r2SCAN+rVV10 gives 1T-SnSe2 (P-3m1) a volume of the conventional unit cell (Z = 1) of 78.99 Å³.
r2SCAN+U predicts that Mg3Mo2O6 (#12) has a unit cell volume (Z = 2) of 235.0 Å³ and a volume per atom of 10.68 Å³.
HSE06 predicts that Mg3WN4 (#31) has a unit-cell volume (Z = 6) of 617.8 Å³.
SevenNet-l3i5 (machine-learned potential) gives ordered Ge0.5Si0.5O2 (#166) a cell volume V (hexagonal axes, 36 atoms) of 689.7 Å³.
PET-OMat-S (machine-learned potential) predicts that Mg2InCuAl3Ge2 (#38) has a volume of the unit cell (18 atoms) of 332.3 Å³.
PBEsol gives MgTe (#216) a volume of the unit cell (8 atoms) of 267.0 Å³ and a volume per atom of 33.37 Å³.
r2SCAN gives Ag2HgGeTe2S2 (#5) a unit cell volume (Z = 2) of 440.0 Å³.
r2SCAN gives K3Na2Br5 (I4/mmm) a unit cell volume of 651.0 Å³ and a number of formula units Z of 2.
PBEsol gives half-Heusler NbFeSb a cell volume V of 206.5 Å³ and a number of atoms in the cell of 12.
r2SCAN gives InCdTiCl6 (#149) a unit-cell volume (9 atoms) of 258.8 Å³ and a volume per atom of 28.76 Å³.
r2SCAN gives ordered AuAlS0.5Se1.5 (#5) a unit cell volume of 378.2 Å³ and a number of atoms in the cell of 16.
r2SCAN predicts that HfTaWN3 (#156) has a unit cell volume of 64.54 Å³ and a number of atoms in the cell of 6.
OFR2 predicts that BaSrPtGe (#160) has a volume of the unit cell (hexagonal axes, 12 atoms) of 420.7 Å³.
rev-vdW-DF2 gives Fe2SSe (P4mm) a unit cell volume of 67.98 Å³, a number of formula units Z of 1 and a volume per atom of 17.00 Å³.
r2SCAN+D3(BJ)-ATM predicts that Ga2O3 (#148) has a cell volume V (hexagonal axes) of 301.1 Å³, a number of formula units Z of 6 and a volume per atom of 10.04 Å³.
HSE06 gives Nb2FePtSn2 (#122) a cell volume of 446.2 Å³ and a number of formula units Z of 4.
PBE+U predicts that Na2Ti3VO9 (#12) has a cell volume (60 atoms) of 755.4 Å³.
r2SCAN gives MgBeS2 (#122) a unit cell volume (16 atoms) of 290.4 Å³ and a volume per atom of 18.15 Å³.
r2SCAN predicts that BaGaSi (P-6m2) has a cell volume V (Z = 1) of 80.19 Å³ and a volume per atom of 26.73 Å³.
PET-OMAD-S (machine-learned potential) gives Pb3S2Se (#71) a volume of the unit cell (12 atoms) of 319.5 Å³.
r2SCAN gives V2InC (#194) a unit cell volume of 106.1 Å³, a number of atoms in the cell of 8 and a volume per atom of 13.26 Å³.
optB88-vdW predicts that YZr3Al8 (#160) has a volume of the unit cell (hexagonal axes, Z = 3) of 668.2 Å³.
r2SCAN+rVV10 gives BiB3S6 (#188) a unit cell volume (20 atoms) of 482.4 Å³.
PET-OMat-S (machine-learned potential) gives NaCl-type LaTe a conventional cell volume of 272.5 Å³ and a number of formula units Z of 4.